First-principles data

compound, symmetry, case, theory, lowest optical phonon at the zone centre (negative if imaginary) [cm⁻¹]
rock-salt strontium oxide, Fm3̄m, (111)-plane biaxial strain: -1%, DFT (PBEsol), 213.3